Computed values

* HgZn4S2Se3 (space group R3m), -2.4% biaxial strain in the (10-10) plane, other dimensions held: SevenNet-l3i5 (machine-learned potential) E$_{strain}$ 12.19 meV atom⁻¹, avg. in-plane stress (+ = tension) -3.636 GPa
* YPt$_{2}$ZnAl (space group I$\bar{4}$m2, tetragonal): r2SCAN meta-GGA (remark: metallic, and in good metals electrons carry most of the heat) Pugh's ductility index (B/G) 4.31, speed of longitudinal sound waves 4.08 km/s, S-wave velocity V$_{S}$ 1.72 km/s, average sound velocity 1.94 km/s, Debye characteristic temperature 220 K, κ$_{L}$,min 0.60 W/(m K)
* CaAu$_{2}$O$_{4}$ (space group I4$_{1}$/a, tetragonal): r2SCAN meta-GGA elastic stiffness constant C$_{11}$ 172 GPa, elastic stiffness constant C$_{12}$ 72.5 GPa, elastic stiffness constant C$_{13}$ 76.8 GPa, elastic stiffness constant C$_{33}$ 246 GPa, elastic stiffness constant C$_{44}$ 55.2 GPa, elastic stiffness constant C$_{66}$ 47.1 GPa
* CuP (space group Cmcm): r2SCAN meta-GGA intensity reflection coefficient at 450 nm 39 %, intensity reflection coefficient at 550 nm 36 %, intensity reflection coefficient at 633 nm 33 %, intensity reflection coefficient at 650 nm 33 %
* TiO$_{2}$(100) (P4$_{2}$/mnm) covered by RbLaSe$_{2}$(10$\bar{1}$4): r2SCAN+rVV10 work of separation 0.676 J/m², shortest interatomic distance across the interface 2.44 Å, dipole-induced potential shift at the interface -1.26 eV
* P$_{2}$S$_{7}$ (space group P2$_{1}$/c, monoclinic), electron carriers: r2SCAN with spin–orbit coupling peak relaxation-time-normalized power factor at 300 K 8.7 ×10¹⁰ W/(m K² s), peak relaxation-time-normalized power factor at 600 K 13 ×10¹⁰ W/(m K² s), peak relaxation-time-normalized power factor at 900 K 14 ×10¹⁰ W/(m K² s)
* NpICl3 (space group P21/m): r2SCAN+rVV10 calculated band gap 1.0 eV
* Hf$_{3}$ZrAs$_{4}$O$_{2}$ (space group Amm2, orthorhombic): MACE-MPA-0 (machine-learned potential) Hill-averaged shear modulus G$_{H}$ 13.11 GPa, VRH Young's modulus 36.76 GPa, isotropic Poisson ratio (VRH) 0.403, polycrystalline P-wave velocity 3.778 km/s, shear sound speed (polycrystalline) 1.526 km/s, Debye temperature from elastic constants 168.9 K
* Cr4AlTe8 (space group F-43m), (001) surface, 16.6 Å film: r2SCAN meta-GGA electron work function 5.2 eV
* spinel copper thiochromite, double counting: fixed, kelvin: 600: PBEsol+DMFT at 600 K with a fixed double counting, paramagnetic gap in the paramagnetic DMFT spectral function 0.0 eV, max. long-lived local moment m$_{z}$ (DMFT, PM phase) 3.00 μB, largest DMFT instantaneous local moment m$_{inst}$ along the spin quantisation axis 3.24 μB [measured: CuCr2S4 (spinel, Fd-3m): band gap = 0 eV (metallic, no gap)]
* InTi$_{4}$N$_{3}$ (space group P6$_{3}$/mmc, hexagonal): r2SCAN meta-GGA formation enthalpy -1.6 eV per atom
* SrBe$_{3}$O$_{4}$ (space group P$\bar{6}$2c, hexagonal), O-site C, 2d site at (2/3, 1/3, 0.25), at the chemical potential limit minimizing the defect formation energy: r2SCAN with HSE06 band edges (remark: further charges may be stable) E$_{form}$ (E$_{F}$ at midgap) 3.40 eV